Calculated properties

Calculations on cubic perovskite potassium manganese chloride with r2SCAN+U shifted to the HSE06 gap yield an E$_{onset}$ (direct absorption, α = 10/μm) of 5.72 eV, an α$_{dir}$(589 nm) of 0.00 per μm and a photovoltaic efficiency limit of a 0.5 μm film from direct optical transitions of 0.0 %.
With r2SCAN shifted to the HSE06 gap, we obtain for BaSrInNbO$_6$ [F-43m] an E$_{onset}$ (direct absorption, α = 10/μm) of 5.57 eV, an α$_{dir}$(589 nm) of 0.00 per μm and a photovoltaic efficiency limit of a 0.5 μm film from direct optical transitions of 0.0 %.
With r2SCAN shifted to the HSE06 gap, we obtain for ordered Sr$_{0.25}$Ca$_{0.75}$F$_2$ [Pm-3m] an E$_{onset}$ (direct absorption, α = 10/μm) of 10.00 eV, an α$_{dir}$(589 nm) of 0.00 per μm and a photovoltaic efficiency limit of a 0.5 μm film from direct optical transitions of 0.0 %.
Calculations on Ra$_2$GdSbO$_6$ [Fm-3m] with r2SCAN shifted to the HSE06 gap yield an E$_{onset}$ (direct absorption, α = 10/μm) of 6.12 eV, an α$_{dir}$(589 nm) of 0.00 per μm and a photovoltaic efficiency limit of a 0.5 μm film from direct optical transitions of 0.0 %.